r2SCAN+rVV10 predicts that Rb<sub>2</sub>PdAuF<sub>6</sub> (Fm-3m) has a volume of the conventional unit cell of 653.5 Å³ and a number of atoms in the cell of 40.
rVV10 predicts that MgSn<sub>2</sub>ZnO<sub>4</sub> (P4/nmm) has a unit cell volume of 248.9 Å³, a number of formula units Z of 2 and a volume per atom of 15.56 Å³.
r²SCAN predicts that SrPd<sub>2</sub>SiP (I4mm) has a volume of the conventional unit cell of 179.6 Å³, a number of atoms in the cell of 10 and a volume per atom of 17.96 Å³.
r2SCAN+U predicts that SrMn<sub>3</sub>(CO<sub>3</sub>)<sub>4</sub> (R32) has a unit-cell volume (hexagonal axes) of 684.0 Å³, a number of formula units Z of 3 and a volume per atom of 11.40 Å³.
SCAN+rVV10 predicts that La<sub>2</sub>LuAlO<sub>6</sub> (I4/m) has a conventional cell volume (20 atoms) of 250.7 Å³ and a volume per atom of 12.54 Å³.
GGA-PBEsol gives Be2C (Fm-3m) a conventional cell volume of 80.38 Å³ and a number of atoms in the cell of 12.
r²SCAN gives PdNi<sub>2</sub>P (Cmcm) a unit cell volume of 189.2 Å³, a number of atoms in the cell of 16 and a volume per atom of 11.83 Å³.
r2SCAN+D3(BJ)-ATM predicts that indium oxide chloride (Fddd) has a cell volume V of 763.8 Å³ and a number of formula units Z of 16.
GGA-PBEsol gives Ge<sub>4</sub>C (R3m) a cell volume V (hexagonal axes) of 549.2 Å³ and a number of formula units Z of 6.
DFT-LDA predicts that In<sub>2</sub>AlN<sub>2</sub>As (Imm2) has a volume of the conventional unit cell (12 atoms) of 201.5 Å³.
PET-OMat-S+D3(BJ) (machine-learned potential) predicts that BaCa<sub>3</sub>O<sub>4</sub> (P6<sub>3</sub>/mmc) has a conventional cell volume (16 atoms) of 254.5 Å³ and a volume per atom of 15.90 Å³.
GGA-PBEsol predicts that NiAuSn<sub>8</sub> (C222) has a cell volume of 477.8 Å³ and a number of formula units Z of 2.
HSEsol predicts that Cd16PbGe15As32 (P-4) has a volume of the conventional unit cell (Z = 1) of 1594 Å³.
HISS predicts that Sc3Pd2Zn (P4/mmm) has a unit-cell volume of 109.7 Å³ and a number of formula units Z of 1.
r²SCAN predicts that NiRh<sub>3</sub>Zn<sub>2</sub> (Cmmm) has a conventional cell volume (24 atoms) of 313.2 Å³ and a volume per atom of 13.05 Å³.
r²SCAN gives Rb<sub>3</sub>FeO<sub>3</sub> (P2<sub>1</sub>/m) a cell volume of 320.6 Å³ and a number of formula units Z of 2.